orthorhombic BaAg2SiSe4 in I222 by r2SCAN+rVV10 → phonon contribution to the Helmholtz free energy (T = 50 K) 25 meV per atom, phonon contribution to the Helmholtz free energy (T = 100 K) 18 meV per atom, phonon contribution to the Helmholtz free energy (T = 200 K) -10 meV per atom, phonon contribution to the Helmholtz free energy (T = 298 K) -48 meV per atom, phonon contribution to the Helmholtz free energy (T = 600 K) -209 meV per atom, phonon contribution to the Helmholtz free energy (T = 1000 K) -482 meV per atom
rhombohedral CoIn2GeO6 in R3 by r2SCAN+U → phonon contribution to the Helmholtz free energy (T = 50 K) 66 meV per atom, phonon contribution to the Helmholtz free energy (T = 100 K) 65 meV per atom, phonon contribution to the Helmholtz free energy (T = 200 K) 56 meV per atom, phonon contribution to the Helmholtz free energy (T = 298 K) 41 meV per atom, phonon contribution to the Helmholtz free energy (T = 600 K) -44 meV per atom, phonon contribution to the Helmholtz free energy (T = 1000 K) -211 meV per atom